1. cubic SnO<sub>2</sub> (Pa-3, #205), substitutional Mg impurity at the Sn site (Mg<sub>Sn</sub>), 1 in every 16 substituted: DD-RSH-CAM net spin moment of the cell 2 μB
2. NbTeBr<sub>3</sub> (P2/c, #13), substitutional As impurity at the Te site (As<sub>Te</sub>), 1 in every 8 substituted: DFT (LDA) net spin moment of the cell 0.966 μB, largest spin moment on one atom 0.321 μB
3. In<sub>4</sub>Ga<sub>2</sub>AsSb<sub>5</sub> (P3m1, #156), neutral Sb antisite on the In site (Sb<sub>In</sub>) (site 1 of 4), 36-atom supercell: HISS (remark: doubtful) net spin moment of the cell 0.497 μB, largest spin moment on one atom 0.059 μB
4. SrLaCoH<sub>6</sub> (F-43m, #216), neutral La interstitial (La<sub>i</sub>), 36-atom supercell: HSEsol (remark: doubtful) net spin moment of the cell 11 μB
5. LiZnBO3 (P-1), Ge substituting for B (site 2 of 2), 1 in 8: optB88-vdW net spin moment of the cell 1 μB, largest spin moment on one atom 0.425 μB
6. Sr2MnGe2OS6 (P-421m), P substituting for O, 1 in 4: DFT-PBEsol (remark: not the ground state) net spin moment of the cell 19 μB, largest spin moment on one atom 3.962 μB
7. rock-salt SnSe (Fm-3m, #225), substitutional Nb impurity at the Sn site (Nb<sub>Sn</sub>), dopant: Nb, 25%: optB88-vdW (remark: doubtful: the moment doesn't fit the electron count, so bands are partly filled on this k-mesh) net spin moment of the cell 2.872 μB, largest spin moment on one atom 2.327 μB
8. AgTaO<sub>3</sub> (R-3c, #167), substitutional Zr impurity at the Ta site (Zr<sub>Ta</sub>), 1 in every 8 substituted: TPSS (remark: doubtful: the moment doesn't fit the electron count, so bands are partly filled on this k-mesh) net spin moment of the cell 0.520 μB, largest spin moment on one atom 0.033 μB
9. c-BAs, substitutional Co impurity at the B site (Co<sub>B</sub>), 1 in every 27 substituted: r²SCAN+rVV10 net spin moment of the cell 2 μB, largest spin moment on one atom 1.516 μB
10. rutile NiF2 (P42/mnm), Cu substituting for Ni, 1 in 8: r²SCAN+rVV10 net spin moment of the cell 1 μB, largest spin moment on one atom 1.738 μB
11. CoPtF<sub>6</sub> (P-31c, #163), substitutional Cr impurity at the Co site (Cr<sub>Co</sub>), dopant: Cr, 25%: AM05 net spin moment of the cell 11 μB, largest spin moment on one atom 2.635 μB
12. Li<sub>8</sub>TeSe<sub>3</sub>O<sub>16</sub> (P2, #3), neutral Li monovacancy (V<sub>Li</sub>) (site 5 of 5), 28-atom supercell: WC net spin moment of the cell 1 μB
13. MgO2 (Pa-3), Li substituting for Mg, 1 in 16: TASK net spin moment of the cell 0.999 μB, largest spin moment on one atom 0.077 μB
14. CsCuZrSe3 (Cmcm), neutral Zr vacancy, 36-atom cell: r²SCAN+rVV10 (remark: doubtful: the moment doesn't fit the electron count, so bands are partly filled on this k-mesh) net spin moment of the cell 0.699 μB, largest spin moment on one atom 0.068 μB
15. BaNiO3 (P63mc), Hf substituting for Ba, 1 in 6: DFT-r2SCAN net spin moment of the cell 2 μB, largest spin moment on one atom 0.649 μB
16. LaGe<sub>2</sub>TaO<sub>8</sub> (I-4, #82), substitutional Ba impurity at the La site (Ba<sub>La</sub>), 1 in every 4 substituted: DFT-HSE06 net spin moment of the cell 1 μB, largest spin moment on one atom 0.233 μB
17. rhombohedral BiAlO3 (R3c), Pt substituting for Al, 1 in 8: DFT-r2SCAN net spin moment of the cell 1 μB, largest spin moment on one atom 0.614 μB
18. hcp Co, As at a substitutional site (As<sub>Co</sub>), 1 in every 36 substituted: r²SCAN+rVV10 (remark: doubtful) net spin moment of the cell 60.15 μB
19. La<sub>3</sub>NiInSbS<sub>6</sub> (P1, #1), closely spaced impurity pair: DFT-r2SCAN (remark: not the ground state) net spin moment of the cell 4 μB, largest spin moment on one atom 1.408 μB
20. Zn<sub>2</sub>PBr (I-42d, #122), neutral H interstitial (H<sub>i</sub>), 32-atom supercell: r²SCAN+D3(BJ) net spin moment of the cell 1 μB, largest spin moment on one atom 0.267 μB
21. FeVO<sub>4</sub> (Imma, #74), neutral vanadium monovacancy (v<sub>V</sub>), 24-atom supercell: DFT-PBEsol (remark: doubtful) net spin moment of the cell 0.004 μB, largest spin moment on one atom 2.601 μB
22. chalcopyrite CuInS2 (I-42d), V substituting for In, 1 in 8: SOGGA11 net spin moment of the cell 1.941 μB, largest spin moment on one atom 1.785 μB
23. MnZnTi2O6 (R3, rhombohedral), V_Zn[0] defect, 40-atom supercell: DFT-r2SCAN net spin moment of the cell 18 μB, largest spin moment on one atom 4.215 μB
24. LiSc<sub>2</sub>NbN<sub>4</sub> (Fmm2, #42), neutral N monovacancy (V<sub>N</sub>) (next to 2 Li, 2 Nb and 2 Sc), 32-atom supercell: AM05 net spin moment of the cell 0.934 μB, largest spin moment on one atom 0.061 μB